CrNiCo$_4$Al$_2$ [R$\bar{3}$m] by PET-OMat-S (machine-learned potential) -> formation enthalpy -0.2 eV/atom
amorphous tantalum magnesium hafnium oxide (Ta$_{0.54}$Mg$_{0.37}$Hf$_{0.09}$O$_{1.9}$) by r2SCAN+rVV10 (remark: a learned potential made the glass; this method failed its lab check; its conductivities tend to be low) -> κ$_{AF}$ at 600 K 0.932 W m-1 K-1
In5P4Sb [Cm] by r2SCAN -> lattice parameter a 14.14 angstrom, lattice parameter b 4.268 angstrom, c lattice constant 10.45 angstrom, ρ$_{calc}$ 4.964 g/cm3, average distance from each atom to its closest neighbor 2.582 angstrom, cell angle beta (conventional cell) 119.6 deg
amorphous hafnium zirconium scandium oxide (Zr/(Hf+Zr+Sc) = 0.37, Sc/(Hf+Zr+Sc) = 0.06) by r2SCAN+rVV10 (remark: a learned potential made the glass) -> volumetric mass density 7.553 g/cm3, Young's modulus E 142.731 GPa, average cation coordination number 6.410, mean bond distance 2.112 angstrom, ΔE$_f$ -3.705 eV/atom
Y$_3$RhPd$_2$In$_3$ [P$\bar{6}$2m] by r2SCAN -> ε$_2$ at 0.5 eV excluding the intraband (Drude) term 53, ε$_2$ at 0.75 eV excluding the intraband (Drude) term 45, ε$_2$ at 1 eV excluding the intraband (Drude) term 35, ε$_2$ at 1.25 eV excluding the intraband (Drude) term 20, ε$_2$ at 1.5 eV excluding the intraband (Drude) term 14, ε$_2$ at 2 eV excluding the intraband (Drude) term 13
RbTlS [P3m1] by PBEsol -> mean atomic volume 33 A^3/atom
Pb$_3$MoO$_6$(001) surface [P2$_1$/m] by r2SCAN -> surface formation energy 0.3 J m-2
SbAsSe$_3$ [P2$_1$/m] by HSE06 + spin-orbit coupling -> thermoelectric power of the undoped crystal at 300 K -278 uV/K, thermoelectric power of the undoped crystal at 600 K -141 uV/K, thermoelectric power of the undoped crystal at 900 K -98 uV/K